DFT results

RuSn4 [Ccce], (010)-oriented surface, 11.8-Å-thick slab / DFT-HSE06 / computed energy gap: 0.00 eV